Calculated properties

formula; symmetry; theory; bulk modulus [GPa]
Al4Co3Ru; P4/mmm; r2SCAN meta-GGA; 182